DFT results

IrOsThAsP [P4/nmm] was studied in LDA, where its net magnetic moment equals 0.00 μB per formula unit.